DFT results

formula	space group	method	result
Mn2FeNi	P4/mmm	PBE	unit cell volume (8 atoms) 94.53 Å³
Mn6S3SeTe2	Cm	PET-OMat-S (machine-learned potential)	unit cell volume 619.9 Å³; number of formula units Z 2; volume per atom 25.83 Å³
Ga5AlN2P4	P3m1	r2SCAN	unit cell volume 206.6 Å³; number of atoms in the cell 12; volume per atom 17.22 Å³
BaLa2InN	P4/mmm	HSE06	unit cell volume 146.6 Å³; number of atoms in the cell 5; volume per atom 29.33 Å³
NbFe4Al8	I4/mmm	r2SCAN	volume of the unit cell 358.3 Å³; number of atoms in the cell 26
RbAu5P2	R3m	r2SCAN	volume of the conventional unit cell (hexagonal axes, 24 atoms) 699.6 Å³
Ac3Cu3P4	R-3m	r2SCAN	volume of the conventional unit cell (hexagonal axes) 675.3 Å³; number of atoms in the cell 30
CrTi5HfN7	R3m	PBEsol	volume of the conventional unit cell (hexagonal axes) 398.0 Å³; number of formula units Z 3; volume per atom 9.476 Å³
SnGeSeS	Amm2	PBEsol	unit cell volume 552.0 Å³; number of formula units Z 6; volume per atom 23.00 Å³
YAcPuO6	P-31c	r2SCAN	cell volume V (18 atoms) 298.6 Å³
SiGe	Pmna	MS2	unit cell volume 170.9 Å³; number of formula units Z 4
LiBSe2	I-42d	r2SCAN	unit cell volume (16 atoms) 284.4 Å³